DFT results

* CaLa5Au6 (Immm): r2SCAN maximum ρλ over the transport axes 16.9 ×10⁻¹⁶ Ω m²
* U4C2N (R-3m): r2SCAN maximum ρλ over the transport axes 21.0 ×10⁻¹⁶ Ω m²
* monoclinic YAu₆Ga₂ (C2/m, no. 12): r2SCAN maximum ρλ over the transport axes 17.0 ×10⁻¹⁶ Ω m²
* orthorhombic Ti₆IrZn₅ (Cmmm, no. 65): r2SCAN maximum ρλ over the transport axes 29.2 ×10⁻¹⁶ Ω m²
* tetragonal CaAu₄Al₈Si (P4mm, no. 99): r2SCAN maximum ρλ over the transport axes 36.2 ×10⁻¹⁶ Ω m²
* trigonal HfTiBiP (P-3m1, no. 164): r2SCAN maximum ρλ over the transport axes 47.3 ×10⁻¹⁶ Ω m²
* Sr2Mg2Al15 (R-3m): r2SCAN maximum ρλ over the transport axes 16.2 ×10⁻¹⁶ Ω m²
* Ba8PdPt3 (R-3m): r2SCAN+rVV10 maximum ρλ over the transport axes 40.0 ×10⁻¹⁶ Ω m²
* tetragonal Y₂Ni₂Pt₅Al (P4/mbm, no. 127): r2SCAN maximum ρλ over the transport axes 21.4 ×10⁻¹⁶ Ω m², current spin polarization 3 %
* tetragonal LaYB₁₂ (P4/mmm, no. 123): r2SCAN maximum ρλ over the transport axes 16.6 ×10⁻¹⁶ Ω m²
* hexagonal Ba₄NiRh₂Zn (P-6m2, no. 187): r2SCAN+rVV10 maximum ρλ over the transport axes 688 ×10⁻¹⁶ Ω m²
* rhombohedral HfTi₄S₈ (R-3m, no. 166): r2SCAN maximum ρλ over the transport axes 41.0 ×10⁻¹⁶ Ω m², current spin polarization -27 %
* monoclinic FrAm₂Cl₈ (C2/m, no. 12): r2SCAN+rVV10 maximum ρλ over the transport axes 188 ×10⁻¹⁶ Ω m², current spin polarization 100 %
* La2Rh3Cu (R-3m): r2SCAN maximum ρλ over the transport axes 16.7 ×10⁻¹⁶ Ω m²
* orthorhombic Zr₂CdIn (Cmmm, no. 65): r2SCAN maximum ρλ over the transport axes 23.9 ×10⁻¹⁶ Ω m²
* monoclinic Ni₈Pt₂Sn (C2/m, no. 12): r2SCAN maximum ρλ over the transport axes 13.1 ×10⁻¹⁶ Ω m², current spin polarization 65 %
* orthorhombic Y₄PdS₃ (Cmmm, no. 65): r2SCAN maximum ρλ over the transport axes 27.4 ×10⁻¹⁶ Ω m²
* YMnAl (Pnma): r2SCAN maximum ρλ over the transport axes 57.4 ×10⁻¹⁶ Ω m²
* hexagonal Hf₆MnTe₂ (P-62m, no. 189): r2SCAN maximum ρλ over the transport axes 83.1 ×10⁻¹⁶ Ω m², current spin polarization 34 %
* trigonal Hf₃GeCN (P-3m1, no. 164): r2SCAN maximum ρλ over the transport axes 22.2 ×10⁻¹⁶ Ω m²
* orthorhombic La₄Pt₇ (C222, no. 21): r2SCAN maximum ρλ over the transport axes 38.6 ×10⁻¹⁶ Ω m²
* orthorhombic Fe₄Ni₅ (Immm, no. 71): r2SCAN maximum ρλ over the transport axes 10.9 ×10⁻¹⁶ Ω m², current spin polarization 81 %
* tetragonal Y₂NiPd₃Al₄ (P-4m2, no. 115): r2SCAN maximum ρλ over the transport axes 20.1 ×10⁻¹⁶ Ω m²
* tetragonal DyCo₂Ge₂ (I4/mmm, no. 139): r2SCAN maximum ρλ over the transport axes 19.3 ×10⁻¹⁶ Ω m²